r²SCAN+rVV10 run on CuMg2AlSe4 (I-42m) finished: conventional cell volume (Z = 2) = 378.1 Å³, volume per atom = 23.63 Å³
PET-OMat-S+D3(BJ) (machine-learned potential) run on PbCsI2Br (P4/mmm, No. 123) finished: conventional cell volume (5 atoms) = 235.6 Å³
PBEsol run on ZnCdSe2 (P3m1, No. 156) finished: conventional cell volume = 100.6 Å³, number of formula units Z = 1
MACE-MPA-0 (machine-learned potential) run on Ni4GeSi3 (R3, No. 146) finished: conventional cell volume (hexagonal axes) = 279.7 Å³, number of formula units Z = 3
rev-vdW-DF2 run on NbSnS4 (P-6m2) finished: conventional cell volume (Z = 1) = 125.6 Å³, volume per atom = 20.93 Å³
PBEsol run on K5Rb2BH4 (I-4m2, No. 119) finished: conventional cell volume (24 atoms) = 1049 Å³
r2SCAN run on Ga6CuY (P4/mmm, No. 123) finished: conventional cell volume = 142.6 Å³, number of formula units Z = 1, volume per atom = 17.83 Å³
OFR2 run on Tl2HgCl2 (I4/mmm, No. 139) finished: conventional cell volume = 342.0 Å³, number of atoms in the cell = 10
WC run on ZnTe (F-43m) finished: conventional cell volume (Z = 4) = 230.4 Å³, volume per atom = 28.80 Å³
LDA run on RbMgAuTe2 (Cmme) finished: conventional cell volume (Z = 4) = 618.1 Å³
r2SCAN run on RuNi6V2 (C2/m, No. 12) finished: conventional cell volume = 202.7 Å³, number of formula units Z = 2
Stillinger-Weber (force field) run on HgZn2STe2 (Imm2, No. 44) finished: conventional cell volume = 324.5 Å³, number of atoms in the cell = 12
r2SCAN run on Cr2ScKO8 (P-3m1, No. 164) finished: conventional cell volume = 193.8 Å³, number of atoms in the cell = 12, volume per atom = 16.15 Å³
PBEsol run on Cd2Li2NP (R3m, No. 160) finished: conventional cell volume (hexagonal axes, 18 atoms) = 277.1 Å³, volume per atom = 15.39 Å³
OFR2 run on KNbO3 (P4mm) finished: conventional cell volume = 64.23 Å³, number of atoms in the cell = 5
HSE06 run on BeZn2Mg3N4 (I212121, No. 24) finished: conventional cell volume (Z = 8) = 877.6 Å³
LDA run on cubic HfO2 (Fm-3m) finished: conventional cell volume (12 atoms) = 124.2 Å³
HSE06 run on SrGeBr6 (Fm-3m, No. 225) finished: conventional cell volume = 1343 Å³, number of atoms in the cell = 32
r2SCAN run on SnPbGe6Te8 (Cm) finished: conventional cell volume = 946.7 Å³, number of atoms in the cell = 32, volume per atom = 29.58 Å³
PBE run on AlSn (P-6m2) finished: conventional cell volume = 50.80 Å³, number of formula units Z = 1, volume per atom = 25.40 Å³
r2SCAN run on Be2(BO3)Br (R-3c) finished: conventional cell volume (hexagonal axes) = 563.2 Å³, number of atoms in the cell = 42
r²SCAN+rVV10 run on NiLu (Pnma, No. 62) finished: conventional cell volume = 145.2 Å³, number of atoms in the cell = 8, volume per atom = 18.15 Å³
rVV10 run on TeAsCl (Cmc21, No. 36) finished: conventional cell volume (12 atoms) = 331.5 Å³
r2SCAN run on Bi2Li9Sb (Immm, No. 71) finished: conventional cell volume = 440.9 Å³, number of formula units Z = 2
PBEsol run on Bi4PtNi3La4 (P-43m, No. 215) finished: conventional cell volume = 299.9 Å³, number of atoms in the cell = 12, volume per atom = 24.99 Å³
r2SCAN run on Ag2CdSnSeS3 (Pm) finished: conventional cell volume (8 atoms) = 205.5 Å³
r2SCAN run on In2Sc6CN (Fm-3m, No. 225) finished: conventional cell volume (40 atoms) = 727.9 Å³
rSCAN run on ZnNiRuSc (Pmmm, No. 47) finished: conventional cell volume (Z = 1) = 56.16 Å³, volume per atom = 14.04 Å³
r²SCAN+rVV10 run on InAlNi2Ta2 (P-4m2, No. 115) finished: conventional cell volume = 98.87 Å³, number of formula units Z = 1
r²SCAN+rVV10 run on MoSeBr (F-43m, No. 216) finished: conventional cell volume = 1051 Å³, number of atoms in the cell = 48
HSE06 run on Bi3La6PSe2 (C2/m, No. 12) finished: conventional cell volume = 768.4 Å³, number of atoms in the cell = 24
r²SCANh run on LaTi2Al20 (Fd-3m) finished: conventional cell volume = 3135 Å³, number of formula units Z = 8, volume per atom = 17.04 Å³